DFT results

r2SCAN meta-GGA gives a Zn substitutional on Al in ordered Ga0.75Al0.25P0.25Sb0.75 in #25 (1 in 4) a length of lattice vector a of 4.226 Å, a cell length b of 4.182 Å, a unit-cell parameter c of 11.98 Å, a mean distance between the dopant and its 4 nearest neighbours of 2.539 Å and a ΔV/V (per-atom volumes) of -0.454 %.
r2SCAN meta-GGA predicts that CuFe2O8Sr3 in #47 has a length of lattice vector a of 3.761 Å, a cell length b of 3.875 Å, a unit-cell parameter c of 11.55 Å, a density of 5.582 g/cc and a mean nearest-neighbour (NN) spacing of 2.063 Å.